SiO₂(100) [P4₁2₁2]/tetragonal ZrO₂(100) interface, fit 2; r2SCAN+rVV10; shortest distance across the interface: 1.62 Å
Pd₃S(001)/Ag₂BaSnS₄(100) interface; r2SCAN+rVV10; shortest distance across the interface: 2.29 Å
Rh₂P(111)/ZrSe₂(0001) interface; r2SCAN+rVV10; shortest distance across the interface: 2.50 Å; interfacial dipole: -0.57 eV
Pd(100)/SrTiO₃(100) interface; r2SCAN+rVV10; shortest distance across the interface: 2.15 Å; interfacial dipole: 0.692 eV
Na(110)/Zn₂SnO₄(010) [spinel (110)] interface; r2SCAN+rVV10; shortest distance across the interface: 2.17 Å; interfacial dipole: -1.49 eV
MgAl₂O₄(100)/SrTiN₂(001) interface; r2SCAN+rVV10; shortest distance across the interface: 1.93 Å
AuSn₄(010)/TiS₃(101̄) interface; r2SCAN+rVV10; shortest distance across the interface: 2.67 Å; interfacial dipole: -0.54 eV
hexagonal C(0001)/CaPdF₆(011̄2) interface; r2SCAN+rVV10; shortest distance across the interface: 2.56 Å; interfacial dipole: -2.12 eV
α-W(110)/OsP₂(001) interface; r2SCAN+rVV10; shortest distance across the interface: 2.49 Å; interfacial dipole: -0.03 eV
CaPtO₃(010)/LaScO₃(111) interface; r2SCAN+rVV10; shortest distance across the interface: 2.18 Å; interfacial dipole: -1.58 eV
cubic CdS(100)/InP(100) interface, fit 2; r2SCAN+rVV10; minimum film–substrate interatomic distance: 2.51 Å
P3121 GeO2(10-10) on P-3m1 Ba5Nb4O15(0001); r2SCAN+rVV10; shortest distance across the interface: 1.76 Å
Mo₃Te₄(011̄2)/Ag₃PSe₄(110) interface; r2SCAN+rVV10; shortest distance across the interface: 2.66 Å; interfacial dipole: -0.11 eV
CuAl₂(110)/BiS₂(101̄) interface; r2SCAN+rVV10; shortest distance across the interface: 2.24 Å
Pm-3m SrHg(100) on F-43m InP(100); r2SCAN+rVV10; shortest distance across the interface: 2.87 Å; interfacial dipole: -0.92 eV
Pna21 ZnCl2(010) on Fd-3m Si(100); r2SCAN+rVV10; shortest distance across the interface: 2.10 Å; interfacial dipole: 0.433 eV
CuInS₂(110)/CdZnTe₂(100) [zincblende (110)] interface; r2SCAN+rVV10; shortest distance across the interface: 2.64 Å
TaSi₂(0001)/BaTiF₆(112̄0) interface; r2SCAN+rVV10; shortest distance across the interface: 2.10 Å; interfacial dipole: -0.27 eV
P3221 SiO2(10-10) on I41/amd TiO2(101); r2SCAN+rVV10; shortest distance across the interface: 1.62 Å
SrCO₃(101)/trigonal SiO₂(101̄0) interface; r2SCAN+rVV10; shortest distance across the interface: 1.69 Å
LaPd₃(111)/MoSe₂(0001) interface; r2SCAN+rVV10; shortest distance across the interface: 2.76 Å; interfacial dipole: -0.942 eV
P6/mmm NbAu2(11-20) on Fm-3m SrS(100); r2SCAN+rVV10; shortest distance across the interface: 2.59 Å; interfacial dipole: 2.83 eV
CuAlTe₂(001)/BaMg₂P₂(101̄1) interface; r2SCAN+rVV10; shortest distance across the interface: 2.99 Å
Pt(111)/InN(0001)A interface; r2SCAN+rVV10; shortest distance across the interface: 1.96 Å; interfacial dipole: 0.748 eV